| formula | space group | theory | result |
|---|---|---|---|
| monoclinic ThPaSe₄ (thorium protactinium selenide) | P2/m | r²SCAN+D4 | unit cell volume (Z = 1) 198.4 Å³; volume per atom 33.06 Å³ |
| rhombohedral KO₃Br | R3m | SevenNet-l3i5 (machine-learned potential) | unit cell volume (hexagonal axes, 15 atoms) 275.8 Å³ |
| cubic Y₂MnTe₄ (yttrium manganese telluride) | Fd-3m | r²SCAN+rVV10 | unit-cell volume (56 atoms) 1902 Å³ |
| Ti4CrAlC2 | P-6m2 | MACE-MPA-0 (machine-learned potential) | unit cell volume (Z = 1) 109.5 Å³ |
| Mg2Sc3TiS8 | R-3m | DFT-HSE06 | conventional cell volume (hexagonal axes, Z = 3) 890.4 Å³; volume per atom 21.20 Å³ |
| orthorhombic GaSI | Pca2₁ | r²SCAN+rVV10 | volume of the conventional unit cell 363.5 Å³; number of formula units Z 4 |
| Au2PbP2 | Cmcm | DFT-PBE | unit cell volume (Z = 4) 433.4 Å³ |
| ilmenite-type TiCoO₃ | - | SevenNet-0 (machine-learned potential) | unit cell volume (hexagonal axes) 317.7 Å³; number of atoms in the cell 30; volume per atom 10.59 Å³ |